DFT (r2SCAN) gives Ta2VNi6Ga3 (I4/mmm) a cell volume of 302.6 Å³ and a number of atoms in the cell of 24.

DFT (PBEsol) predicts that LuCuCdAs2 (P3m1) has a cell volume (5 atoms) of 105.6 Å³ and a volume per atom of 21.12 Å³.

r²SCAN+rVV10 gives C14H14I2N2O2Pt (P21/c) a cell volume (Z = 2) of 804.3 Å³.

PET-MAD-S 1.6 (machine-learned potential) gives AlInGaPSb2 (C2221) a cell volume (24 atoms) of 665.9 Å³.

hybrid DFT (HSE06) gives X2-Lu2SiO5 (C2/c) a cell volume (Z = 8) of 830.7 Å³.

r²SCAN+rVV10 gives Sn3NbTe5 (P1) a cell volume (Z = 8) of 2205 Å³.

DFT (r2SCAN) gives Sr3YSn12 (P4/mmm) a cell volume of 444.0 Å³ and a number of formula units Z of 1.

DFT (r2SCAN) predicts that Ti4Cu2P3 (Amm2) has a cell volume of 244.8 Å³ and a number of atoms in the cell of 18.